Computed values

We ran r²SCAN+rVV10 on trigonal Cs2KSb2Cl9 (space group P-3m1) and found that its electrons per atom (filled shells, Sb 5p) is 2.0, its electrons per atom (filled shells, Cl 3p) is 5.5 and its band centre from the valence band top (filled shells, Cl 3p) is -3.01 eV.
When orthorhombic KNaGeO3 (space group Pna21) is calculated with DFT (r2SCAN), the electrons per atom (filled shells, O 2p) is 5.1 and the band centre from the valence band top (filled shells, O 2p) is -1.70 eV.
We ran DFT (r2SCAN) on Cs3Pb2PaO6 (space group P-3m1) and found that its electrons per atom (filled shells, Cs 5p) is 5.9, its band centre from the valence band top (filled shells, Cs 5p) is -7.33 eV, its electrons per atom (filled shells, Pb 6s) is 1.6, its band centre from the valence band top (filled shells, Pb 6s) is -6.17 eV, its electrons per atom (filled shells, Pb 6p) is 1.4 and its band centre from the valence band top (filled shells, Pb 6p) is -2.11 eV.
When monoclinic C7H18N2O6 (space group P21) is calculated with r²SCAN+rVV10, the electrons per atom (filled shells, N 2p) is 3.5 and the band centre from the valence band top (filled shells, N 2p) is -7.16 eV.